At the r2SCAN meta-GGA level, tetragonal AgORb (I4/mmm, tetragonal) shows a conventional cell volume (Z = 8) of 585.7 Å³.
At the r2SCAN meta-GGA level, tetragonal Ga2Ge2MnRu2 (I4_1, tetragonal) shows a unit cell volume of 467.9 Å³ and a number of formula units Z of 4.
At the r2SCAN meta-GGA level, hexagonal Cl3CsV (P6_3/mmc, hexagonal) shows a unit cell volume (Z = 2) of 276.9 Å³.
According to r²SCAN+rVV10, trigonal LiS2Sc (P-3m1, trigonal) has a unit-cell volume (4 atoms) of 71.28 Å³ and a volume per atom of 17.82 Å³.
According to r2SCAN meta-GGA, SnCdSeTe (P4/mmm) has a unit cell volume of 110.4 Å³ and a number of atoms in the cell of 4.
According to BEEF-vdW, Ti3Pt3GeSi2 (Imm2) has a unit-cell volume (18 atoms) of 314.4 Å³.
At the r2SCAN meta-GGA level, LiCu3HfSe4 (P-43m) shows a cell volume V of 194.7 Å³, a number of formula units Z of 1 and a volume per atom of 21.63 Å³.
According to r2SCAN meta-GGA, orthorhombic Mg4SSe2Te (C222, orthorhombic) has a cell volume V of 1290 Å³ and a number of formula units Z of 6.